DFT results

[r2SCAN+rVV10 shifted to the HSE06 gap] VCaTlO4 [P21/m, No. 11]: long-wavelength index of refraction = 1.98, ion-clamped dielectric constant = 3.93, refractive index at 589 nm = 2.03, zero-frequency electronic birefringence Δn(0) = 0.061, Δn(589 nm) = 0.066, Abbe's number = 27
[r2SCAN shifted to the HSE06 gap] Ru4Sr11O24 [I41/a, No. 88]: long-wavelength index of refraction = 2.72, ion-clamped dielectric constant = 7.41, refractive index at 589 nm = 3.09, zero-frequency electronic birefringence Δn(0) = 0.116, Δn(589 nm) = 0.343, photon energy hν at the 1 per micron onset of direct absorption = 1.30 eV
[r2SCAN+rVV10 shifted to the HSE06 gap] Cs10Te4Se [I4/m]: long-wavelength index of refraction = 1.90, ion-clamped dielectric constant = 3.62, refractive index at 589 nm = 2.02, zero-frequency electronic birefringence Δn(0) = 0.000, Δn(589 nm) = 0.000, photon energy hν at the 1 per micron onset of direct absorption = 3.14 eV
[r2SCAN+U shifted to the HSE06 gap] Mo2MgLa4O12 [P-1, No. 2]: long-wavelength index of refraction = 2.21, ion-clamped dielectric constant = 4.87, refractive index at 589 nm = 2.31, zero-frequency electronic birefringence Δn(0) = 0.081, Δn(589 nm) = 0.096, photon energy hν at the 1 per micron onset of direct absorption = 2.20 eV
[r2SCAN shifted to the HSE06 gap] AuRhSe2 [R-3m]: long-wavelength index of refraction = 3.40, ion-clamped dielectric constant = 11.5, refractive index at 589 nm = 4.49, zero-frequency electronic birefringence Δn(0) = 0.300, Δn(589 nm) = 0.626, photon energy hν at the 1 per micron onset of direct absorption = 1.98 eV
[r2SCAN+rVV10 shifted to the HSE06 gap] BaSr3Cl8 [Pm-3m]: long-wavelength index of refraction = 1.70, ion-clamped dielectric constant = 2.88, refractive index at 589 nm = 1.72, Abbe's number = 49, photon energy hν at the 1 per micron onset of direct absorption = 6.95 eV, computed energy difference ΔE (absorption onset minus band gap) = 0.36 eV
[r2SCAN+rVV10 shifted to the HSE06 gap] SbI3Br2Cl6 [P-1, No. 2]: long-wavelength index of refraction = 2.18, ion-clamped dielectric constant = 4.74, refractive index at 589 nm = 2.42, zero-frequency electronic birefringence Δn(0) = 0.617, Δn(589 nm) = 0.870, photon energy hν at the 1 per micron onset of direct absorption = 2.19 eV
[r2SCAN+rVV10 shifted to the HSE06 gap] KCmSe2 [R-3m, No. 166]: long-wavelength index of refraction = 2.35, ion-clamped dielectric constant = 5.53, refractive index at 589 nm = 2.53, zero-frequency electronic birefringence Δn(0) = 0.166, Δn(589 nm) = 0.240, Abbe's number = 9.0
[r2SCAN shifted to the HSE06 gap] BaGaPaO5 [C2/c]: long-wavelength index of refraction = 1.85, ion-clamped dielectric constant = 3.43, refractive index at 589 nm = 1.88, zero-frequency electronic birefringence Δn(0) = 0.037, Δn(589 nm) = 0.038, Abbe's number = 43
[r2SCAN shifted to the HSE06 gap] Al3LiK2F12 [R-3m, No. 166]: long-wavelength index of refraction = 1.36, ion-clamped dielectric constant = 1.84, refractive index at 589 nm = 1.36, zero-frequency electronic birefringence Δn(0) = 0.004, Δn(589 nm) = 0.005, Abbe's number = 130
[r2SCAN+U+rVV10 shifted to the HSE06 gap] FeCl6 [P-1]: long-wavelength index of refraction = 2.74, ion-clamped dielectric constant = 7.50, refractive index at 589 nm = 2.27, zero-frequency electronic birefringence Δn(0) = 1.798, photon energy hν at the 1 per micron onset of direct absorption = 1.18 eV
[r2SCAN+rVV10 shifted to the HSE06 gap] C14H8Br2F2O2 [P21/c, No. 14]: long-wavelength index of refraction = 1.78, ion-clamped dielectric constant = 3.19, refractive index at 589 nm = 1.83, zero-frequency electronic birefringence Δn(0) = 0.294, Δn(589 nm) = 0.324, Abbe's number = 26